{"formula": "aurostibite (AuSb2)", "case": "P = 2 GPa", "xc": "DFT (PBEsol)", "density of states within about 0.4 eV of the Fermi level [states/eV per atom]": 0.399, "shear modulus (Hill average) [GPa]": 30.37, "Young's modulus (Hill average) [GPa]": 82.54, "elastic constant C11 [GPa]": 150.9, "elastic constant C12 [GPa]": 70.94, "elastic constant C44 [GPa]": 25.23}
{"formula": "orthorhombic LiCaCu4", "sg": "Cmmm", "case": "biaxially strained by +0.5% in the (100) plane ({11-20} in parent hexagonal indices)", "xc": "DFT-LDA", "density of states within about 0.4 eV of the Fermi level [states/eV per atom]": 0.378}
{"formula": "Zr2S2SeTe", "sg": "Cm", "xc": "r2SCAN meta-GGA", "density of states within about 0.4 eV of the Fermi level [states/eV per atom]": 0.188}
{"formula": "tetragonal CoGa3", "sg": "P42/mnm", "xc": "DFT (PBEsol)", "density of states within about 0.4 eV of the Fermi level [states/eV per atom]": 0.348}
{"formula": "cubic BaSr", "sg": "Pm-3m", "xc": "revPBE", "density of states within about 0.4 eV of the Fermi level [states/eV per atom]": 1.470}
{"formula": "cubic Zr", "sg": "Fm-3m", "xc": "DFT (PBE)", "density of states within about 0.4 eV of the Fermi level [states/eV per atom]": 1.504}
{"formula": "monoclinic CoAgP4", "sg": "P21/c", "case": "in the CoAgAs4 lattice", "xc": "vdW-DF-cx", "density of states within about 0.4 eV of the Fermi level [states/eV per atom]": 0.509}
{"formula": "TaNbMo2As4", "sg": "Pm", "case": "1 + 1 superlattice", "xc": "DFT (PBE)", "density of states within about 0.4 eV of the Fermi level [states/eV per atom]": 0.561}
{"formula": "tetragonal IrRhAl2", "sg": "P4/mmm", "xc": "DFT (PBEsol)", "remark": "doubtful", "density of states within about 0.4 eV of the Fermi level [states/eV per atom]": 0.273}
{"formula": "C49 HfSi2", "sg": "Cmcm", "case": "neutral missing Hf atom (V_Hf), periodic cell with 30 atoms", "xc": "DFT (PBEsol)", "density of states within about 0.4 eV of the Fermi level [states/eV per atom]": 0.225}
{"formula": "trigonal Co2RhAl3", "sg": "P-3m1", "xc": "DFT (PBEsol)", "remark": "doubtful", "density of states within about 0.4 eV of the Fermi level [states/eV per atom]": 0.386}
{"formula": "tetragonal ZrTiN2", "sg": "P4/mmm", "xc": "r2SCAN meta-GGA", "density of states within about 0.4 eV of the Fermi level [states/eV per atom]": 0.413}
{"formula": "tetragonal NbW2CrP2", "sg": "P4mm", "xc": "r2SCAN meta-GGA", "density of states within about 0.4 eV of the Fermi level [states/eV per atom]": 0.468}
{"formula": "TaGeC2", "sg": "P3m1", "case": "P3m1 order with 25% unlike pairs", "xc": "DFT-LDA", "density of states within about 0.4 eV of the Fermi level [states/eV per atom]": 0.221, "energy relative to the P63mc order [meV/atom]": -92.95}
{"formula": "tetragonal Mg2RhAu", "sg": "P4/mmm", "xc": "r2SCAN meta-GGA", "density of states within about 0.4 eV of the Fermi level [states/eV per atom]": 0.306}
{"formula": "hexagonal AlB3N4", "sg": "P-6m2", "case": "P = 2 GPa", "xc": "r2SCAN meta-GGA", "density of states within about 0.4 eV of the Fermi level [states/eV per atom]": 0.131}
{"formula": "tetragonal PtNi3Al4", "sg": "P4/mmm", "case": "Ga dopant on a Ni site (Ga_Ni) (site 1 of 2), 1 in every 12 substituted", "xc": "DFT (PBE)", "density of states within about 0.4 eV of the Fermi level [states/eV per atom]": 0.346}
{"formula": "HfV2TiO8", "sg": "Cmm2", "xc": "PW91", "density of states within about 0.4 eV of the Fermi level [states/eV per atom]": 0.368, "spin polarisation near the Fermi level [%]": 93.37, "largest spin moment on one atom [μB]": 0.991}
{"formula": "L10 PdFe", "case": "collinear AFM, moments changing sign from one (110) plane to the next", "xc": "DFT (PBE)", "remark": "doubtful", "density of states within about 0.4 eV of the Fermi level [states/eV per atom]": 1.531}
{"formula": "hexagonal AgCuAl2", "sg": "P-6m2", "xc": "DFT (PBEsol)", "density of states within about 0.4 eV of the Fermi level [states/eV per atom]": 0.256}
{"formula": "TaTiC2", "sg": "P4/mmm", "case": "1 + 1 superlattice", "xc": "r2SCAN meta-GGA", "remark": "doubtful", "density of states within about 0.4 eV of the Fermi level [states/eV per atom]": 0.277}
{"formula": "hexagonal ZrNiAl", "sg": "P-62m", "xc": "DFT (PBE)", "density of states within about 0.4 eV of the Fermi level [states/eV per atom]": 0.562}
{"formula": "tetragonal Li2GaPTe", "sg": "P4/mmm", "case": "Si dopant on a Ga site (Si_Ga), 12.5% Si substitution", "xc": "PBEsol+D3(BJ)", "remark": "doubtful", "density of states within about 0.4 eV of the Fermi level [states/eV per atom]": 0.281}
{"formula": "rocksalt ZrC", "sg": "Fm-3m", "xc": "AM05", "density of states within about 0.4 eV of the Fermi level [states/eV per atom]": 0.166}
{"formula": "TiIrSi", "sg": "Pnma", "case": "+3.6% uniaxial strain along [010]", "xc": "DFT (PBE)", "density of states within about 0.4 eV of the Fermi level [states/eV per atom]": 0.657}
{"formula": "orthorhombic Mo3SnS8", "sg": "Pmm2", "case": "(010) plane strained biaxially by -1.2%", "xc": "PBE+D3(BJ)", "remark": "doubtful: the average over energy may be far from the value at the Fermi level itself, and can even change the other way", "density of states within about 0.4 eV of the Fermi level [states/eV per atom]": 0.225}
{"formula": "S-MgCuAl2", "case": "Li dopant on a Mg site (Li_Mg), 1 in every 12 substituted", "xc": "DFT (PBEsol)", "density of states within about 0.4 eV of the Fermi level [states/eV per atom]": 0.272}
{"formula": "cubic ZrSc3Ru4", "sg": "Im-3m", "xc": "WC", "density of states within about 0.4 eV of the Fermi level [states/eV per atom]": 0.730}
{"formula": "cubic Fe2GeS4", "sg": "Fd-3m", "xc": "DFT (PBE)", "density of states within about 0.4 eV of the Fermi level [states/eV per atom]": 0.491}
{"formula": "monoclinic Nb4TaVC2N4", "sg": "Cm", "case": "+2% strain along [100], no Poisson relaxation", "xc": "r2SCAN+rVV10", "density of states within about 0.4 eV of the Fermi level [states/eV per atom]": 0.486}
{"formula": "tetragonal Li2Sn5", "sg": "P4/mbm", "case": "Bi dopant on a Sn site (Bi_Sn) (site 2 of 2), 5% Bi substitution", "xc": "DFT (PBE)", "remark": "doubtful", "density of states within about 0.4 eV of the Fermi level [states/eV per atom]": 0.395}
{"formula": "1T-ZrTe2", "sg": "P-3m1", "xc": "r2SCAN+D3(BJ)", "density of states within about 0.4 eV of the Fermi level [states/eV per atom]": 0.229}